First-principles data

We ran VASP (PBEsol with hybrid band edges) on 10^16.9 cm⁻³ As-doped ZnTe from growth at 450 °C and anion share 0.3 (remark: in holes, at the solubility limit) and found that its log10 of the doping limit per cm³ is 17.67.
We ran VASP (PBEsol) on 10^17.55 cm⁻³ P-doped GaSe from growth at 800 °C and anion share 1 (remark: in holes, at the solubility limit) and found that its log10 of the doping limit per cm³ is 17.73.
When 10^19 cm⁻³ Li-doped ZnSe from growth at 1000 °C and anion share 1 is calculated with HSE (33% exact exchange) defect energies in mass action (remark: in holes, at the solubility limit), the log10 of the doping limit per cm³ is 18.57.
When SiC (polytype 4H, dopant Al, dopant concentration 10^18.7/cm³, growth temp. 1700 °C, anion share 1) is calculated with HSE06 defect energies in mass action (remark: in holes, at the solubility limit), the log10 of the doping limit per cm³ is 18.47.